First-principles data

[LDA] Al3PAs2 in I-4m2: unit cell volume = 260.2 Å³, number of atoms in the cell = 12